At the PBEsol level, Ti2Pt (space group I4/mmm) shows a cell volume (6 atoms) of 93.06 Å³.